Simulation summary

ScAuGe (P63mc) was studied in r²SCAN, where its cell volume equals 111.9 Å³ and its number of atoms in the cell equals 6.

Na2PrTe2F (Cmmm) was studied in PBE, where its cell volume equals 381.7 Å³, its number of formula units Z equals 2 and its volume per atom equals 31.81 Å³.

Fe2MnGe (Fm-3m) was studied in r²SCAN, where its cell volume equals 194.2 Å³, its number of formula units Z equals 4 and its volume per atom equals 12.14 Å³.

Ge2BiAsTe5 (P3m1) was studied in optB88-vdW, where its cell volume (9 atoms) equals 278.4 Å³.

SrCuO2 (P42/mmc) was studied in r²SCAN+rVV10, where its cell volume equals 107.2 Å³, its number of atoms in the cell equals 8 and its volume per atom equals 13.40 Å³.

Within r²SCAN, FeAl2 (Fd-3m) is found to have a cell volume (96 atoms) of 1309 Å³.

ZrNi4Pd (F-43m) was studied in r²SCAN, where its cell volume (24 atoms) equals 305.5 Å³.

Within HSE06, FeCu4S4 (I-42m) is found to have a cell volume of 309.6 Å³ and a number of formula units Z of 2.

YFe2C2 (I4/mmm) was studied in optPBE-vdW, where its cell volume (10 atoms) equals 114.4 Å³ and its volume per atom equals 11.44 Å³.

Within r²SCAN+rVV10, Rb2NpPuBr8 (P-1) is found to have a cell volume (12 atoms) of 454.2 Å³ and a volume per atom of 37.85 Å³.

Within r²SCAN, NdRh2Al10 (Cmcm) is found to have a cell volume (Z = 4) of 846.6 Å³ and a volume per atom of 16.28 Å³.

Rb3LiNp3S8 (R-3m) was studied in r²SCAN+rVV10, where its cell volume (hexagonal axes) equals 1278 Å³ and its number of atoms in the cell equals 45.

Within PET-OMat-S (machine-learned potential), HfMo2VO8 (C222) (remark: not the ground state) is found to have a cell volume of 313.6 Å³ and a number of atoms in the cell of 24.

Within r²SCAN, NaCl-type SrTe is found to have a cell volume of 302.4 Å³ and a number of formula units Z of 4.

wurtzite HgSe was studied in Stillinger-Weber (force field), where its cell volume equals 112.6 Å³ and its number of atoms in the cell equals 4.

Within r²SCAN, KRbLaBiSe4 (P2/m) is found to have a cell volume of 260.4 Å³ and a number of atoms in the cell of 8.

Within PBEsol, ordered PbSe0.75S0.25 (Pm-3m) is found to have a cell volume of 232.3 Å³, a number of atoms in the cell of 8 and a volume per atom of 29.04 Å³.

Zn4HfSn3O12 (P-1) was studied in r²SCAN, where its cell volume (20 atoms) equals 221.4 Å³ and its volume per atom equals 11.07 Å³.

Within PBEsol, L12 Pt3Ge (Pm-3m) is found to have a cell volume of 60.00 Å³ and a number of formula units Z of 1.

In5As3P2 (C2) was studied in r²SCAN, where its cell volume equals 547.0 Å³, its number of formula units Z equals 2 and its volume per atom equals 27.35 Å³.

Cs2IrCl2Br4 (I4/mmm) was studied in PBEsol, where its cell volume (18 atoms) equals 565.2 Å³.

Within MACE-MPA-0 (machine-learned potential), ScHf3N4 (Pm-3m) is found to have a cell volume (8 atoms) of 92.44 Å³ and a volume per atom of 11.55 Å³.

Al3AsSb2 (P3m1) was studied in PET-OMAD-S (machine-learned potential), where its cell volume equals 161.9 Å³, its number of formula units Z equals 1 and its volume per atom equals 26.98 Å³.

Within PBEsol, Zr3NbSb2As2 (P-6m2) is found to have a cell volume of 338.2 Å³ and a number of formula units Z of 2.

SiC (P3m1) was studied in PET-OMAD-S (machine-learned potential), where its cell volume equals 64.28 Å³, its number of formula units Z equals 3 and its volume per atom equals 10.71 Å³.

Within PBE, Sr2PbO3 (Immm) is found to have a cell volume (Z = 2) of 218.8 Å³ and a volume per atom of 18.23 Å³.

Mn3AuZn2 (P-3m1) was studied in SevenNet-l3i5 (machine-learned potential), where its cell volume equals 88.16 Å³, its number of atoms in the cell equals 6 and its volume per atom equals 14.69 Å³.

CsBrF2 (Pnnm) was studied in r²SCAN+D4, where its cell volume equals 218.1 Å³, its number of atoms in the cell equals 8 and its volume per atom equals 27.26 Å³.

RbCaBrCl2 (P4mm) was studied in r²SCAN+rVV10, where its cell volume equals 161.4 Å³ and its number of formula units Z equals 1.

Within r²SCAN, Mg3HfAu4 (P4/mmm) is found to have a cell volume (Z = 1) of 143.9 Å³ and a volume per atom of 17.99 Å³.

Within r²SCAN, MgLu2Ni9 (R3m) is found to have a cell volume (hexagonal axes) of 475.7 Å³ and a number of atoms in the cell of 36.

HfTi3CN3 (Pm-3m) was studied in r²SCAN, where its cell volume (Z = 1) equals 81.96 Å³.